Calculated properties

We ran r2SCAN on Ti2Mn2Ir2AlGe (P-4m2) and found that its density of states within about 0.2 eV of the Fermi energy is 0.524 states/eV per atom, its spin polarisation near the Fermi level is -87.43 %, its elastic tensor component C44 is 124.8 GPa and its maximum spin magnetic moment on a single atom is 0.673 Bohr magnetons.
We ran optPBE-vdW on Cu4TiGeSe3S3 (Cm) ((2,2) superlattice) (remark: doubtful: it includes the strain energy of another functional's geometry) and found that its E_form is -0.51 eV/atom.
When In2GaB2N5 (R3m) is calculated with HSE06, the computed smallest direct gap is 1.584 eV.
We ran PBEsol on Sr5Ag (P4/mmm) and found that its density of states within about 0.2 eV of the Fermi energy is 0.927 states/eV per atom, its G_VRH is 9.43 GPa, its modulus of elasticity (Hill average) is 23.75 GPa, its elastic tensor component C11 is 36.69 GPa, its elastic tensor component C12 is 2.11 GPa and its elastic tensor component C13 is 11.45 GPa.
We ran r2SCAN+rVV10 on alpha-arsenic telluride (C2/m) and found that its density ρ is 6.04 g/cm^3, its E_compound − E_competing phases is -7 meV atom⁻¹ and its cohesive energy (E_coh) is 2.73 eV/atom. Experiment gives it a density of 6 g/cm³ (300 K) and a cohesive energy of 2.64 eV per atom (heats of formation).
When NdMgPt (P-62m) is calculated with r2SCAN, the superconducting gap with the 4f electrons treated as nonmagnetic is 0.56 meV, the pairing gap spread in the absence of 4f magnetic moments is 30 %, the λL (no 4f moments) is 75 nm, the superconducting ξ with 4f magnetism excluded is 71 nm, the phonon-enhanced Sommerfeld coefficient is 12 mJ/(K² mol of formula units) and the N_↑(EF) + N_↓(EF) is 0.92 per eV per atom.
We ran r2SCAN+rVV10 on C6H16GaNO (P21) and found that its density of states effective mass for electrons is 2.0 m₀, its conduction band effective density of states Nc at 300 K is 7.2e+19 per cm³, its energy offset of the second conduction band from the first is 0.74 eV, its effective hole mass is 6.6 m₀, its valence-band density-of-states effective mass is 8.9 m₀ and its effective density of states in the valence band at 300 K is 6.7e+20 per cm³.
We ran r2SCAN on HfV4C5 (R-3m) and found that its E_form is -0.65 eV/atom.